Computed values

Ca2IrO6Ru in P2_1/c
functional: r²SCAN
cell volume V: 227.6 Å³
number of formula units Z: 2

N4NbTaTi2 in I4/mmm
functional: r²SCAN
cell volume V: 162.1 Å³
number of atoms in the cell: 16
volume per atom: 10.13 Å³

Ge2Pt in Fm-3m
functional: TPSS
cell volume V: 221.8 Å³
number of atoms in the cell: 12

GeLa2Ni9 in Cmmm
functional: r²SCAN
cell volume V: 341.3 Å³
number of atoms in the cell: 24
volume per atom: 14.22 Å³

TaPtCuAl in F-43m
functional: LDA
cell volume V: 231.2 Å³
number of atoms in the cell: 16

Ga4P3Sb in I-42m
functional: HSE06
cell volume V: 354.8 Å³
number of formula units Z: 2

Cl2Cu3H6MgO6 in P-3m1
functional: B3LYP
cell volume V: 205.7 Å³
number of atoms in the cell: 18
volume per atom: 11.43 Å³

Gd3HfO in P-4m2
functional: PBEsol
cell volume V: 109.4 Å³
number of formula units Z: 1